PtTi4S8 (space group C2/m)
functional: r2SCAN
ΔEf: -1.37 eV/atom

ZrCo3B (space group Pm-3m, cubic)
functional: r2SCAN
ΔEf: -0.27 eV/atom

Mg2RhGe (space group P63/mmc)
functional: r2SCAN
ΔEf: -0.52 eV/atom

SrCuBe2F8 (space group C2/m)
functional: r2SCAN
ΔEf: -3.25 eV/atom

gallium orthoniobate (GaNbO4) (space group C2/m, monoclinic)
functional: vdW-DF-cx
remark: doubtful: it includes the strain energy of another functional's geometry
ΔEf: -2.38 eV/atom

La4GeBiSe2 (space group P2/m)
functional: r²SCAN+rVV10
ΔEf: -1.73 eV/atom

Y3RuGa3Ge2 (space group P-62m, hexagonal)
functional: r2SCAN
ΔEf: -0.83 eV/atom

Zn38PdO40 (space group P3m1, trigonal)
functional: HSE06
ΔEf: -1.47 eV/atom

Al(NO3)(SeO4)·7H2O (space group P-1, triclinic)
functional: r²SCAN+rVV10
ΔEf: -1.15 eV/atom

RbKTl2Br3Cl (space group Pm)
functional: PET-MAD-S 1.6 (machine-learned potential)
ΔEf: -1.61 eV/atom

Au8Zn2Tl (space group C2/m, monoclinic)
functional: LDA
remark: doubtful: it includes the strain energy of another functional's geometry
ΔEf: -0.07 eV/atom

Y2RhGa3 (space group Cm, monoclinic)
functional: PBEsol
ΔEf: -0.80 eV/atom